First-principles data

Task: estimate the r2SCAN result for layered RhLiO2.
Answer: Froehlich coupling parameter of the electron polaron 1.98, e⁻ polaron binding energy 115 meV, m*_pol (electron) 1.7 m_e, hole–LO-phonon Fröhlich coupling αh 3.19, binding energy E_pol of a hole polaron 190 meV and h⁺ polaron eff. mass 6.0 m_e